Simulation summary

formula, symmetry, system, theory, remark, ε(+1/0) − Ev [eV], Ec − ε(+1/0) [eV]
α-V2O5, No. 59, "Cl_O center, 4e site (0.25, 0.1, 0.49)", r2SCAN+rVV10 with HSE06 band edges, further charges may be stable, 2.72, 0.54